Calculations on Cs₅I₄Br (space group I4/m, tetragonal) with HSE06 hybrid DFT yield a volume of the unit cell of 1157 Å³ and a number of atoms in the cell of 20.
Calculations on W3Cr5 (space group P4/mmm) with r2SCAN meta-GGA yield a unit-cell volume (Z = 1) of 105.1 Å³.
With PET-MAD-S 1.6+D3(BJ) (machine-learned potential), we obtain for NaBeAs (space group P6₃/mmc, hexagonal) a unit cell volume (6 atoms) of 108.7 Å³ and a volume per atom of 18.11 Å³.
Calculations on WRu2Cu (space group Fm-3m) with PET-OMat-S (machine-learned potential) yield a unit cell volume of 224.7 Å³ and a number of atoms in the cell of 16.
With MACE-MPA-0 (machine-learned potential), we obtain for Li₂MnV₃O₈ (space group P6₃mc, hexagonal) a conventional cell volume (28 atoms) of 305.3 Å³.
Calculations on Mn₂Rh₃Al (space group Cmmm, orthorhombic) with r2SCAN meta-GGA yield a unit cell volume (Z = 2) of 164.8 Å³.
Calculations on YHfAs (space group P4/nmm, tetragonal) with DFT (PBEsol) yield a unit-cell volume (Z = 2) of 127.9 Å³.
With r2SCAN meta-GGA, we obtain for BaSc2HfO6 (space group P4/mmm) a cell volume V of 128.8 Å³ and a number of atoms in the cell of 10.
With r2SCAN meta-GGA, we obtain for BaCuBi (space group P6₃/mmc, hexagonal) a unit cell volume of 185.3 Å³, a number of atoms in the cell of 6 and a volume per atom of 30.88 Å³.
Calculations on HgCd2Cl6 (space group C2/m) with r2SCAN+D4 yield a unit cell volume (Z = 2) of 456.7 Å³.
Calculations on BeZn3Se2Te2 (space group Pmm2) with r2SCAN meta-GGA yield a unit cell volume (8 atoms) of 192.7 Å³.
Calculations on BaFe₂O₄ (space group R3̄m, rhombohedral) with r2SCAN meta-GGA yield a conventional cell volume (hexagonal axes) of 1515 Å³ and a number of formula units Z of 9.
With MACE-MPA-0 (machine-learned potential), we obtain for W₃Ge₂Si₄ (space group C2/m, monoclinic) a cell volume V of 253.4 Å³ and a number of atoms in the cell of 18.
With DFT (PBEsol), we obtain for YAl₅N₆ (space group P3̄m1, trigonal) a conventional cell volume (12 atoms) of 111.1 Å³.
With DFT (PBEsol), we obtain for PbCdSSe (space group P4/mmm, tetragonal) a conventional cell volume (Z = 1) of 96.71 Å³.
With MN15, we obtain for Al₃PAs₂ (space group I4̄m2, tetragonal) a volume of the conventional unit cell of 260.5 Å³ and a number of atoms in the cell of 12.
With r2SCAN meta-GGA, we obtain for Ag₂ScInS₄ (space group I4̄, tetragonal) a volume of the conventional unit cell (Z = 2) of 390.4 Å³ and a volume per atom of 24.40 Å³.
With DFT (PBE), we obtain for MgGeN₂ (space group R3m, rhombohedral) a volume of the unit cell (hexagonal axes, Z = 3) of 147.4 Å³.
Calculations on In₃GaSb₄ (space group P4̄3m, cubic) with DFT-LDA yield a unit cell volume of 257.8 Å³, a number of formula units Z of 1 and a volume per atom of 32.23 Å³.
With PET-OMat-S (machine-learned potential), we obtain for V₂CoGa (space group Immm, orthorhombic) a unit-cell volume of 101.1 Å³, a number of atoms in the cell of 8 and a volume per atom of 12.63 Å³.
Calculations on Nb₃Pd₄C₃ (space group P4/nmm, tetragonal) with r2SCAN meta-GGA yield a unit-cell volume (Z = 6) of 783.0 Å³ and a volume per atom of 13.05 Å³.
Calculations on SnReS2Se2 (space group P3m1) with PBE+D3(BJ) yield a volume of the conventional unit cell of 125.2 Å³ and a number of formula units Z of 1.
With DFT (PBE), we obtain for La₃ScO₆ (space group P3m1, trigonal) a unit cell volume (Z = 1) of 153.4 Å³.
Calculations on HfO₂ (space group C2/m, monoclinic) with DFT (PBEsol) yield a unit cell volume (24 atoms) of 342.2 Å³ and a volume per atom of 14.26 Å³.